MgLaCu2 (R-3m)
functional: DFT (PBEsol)
resistivity ρ at 300 K: 23.9 μΩ cm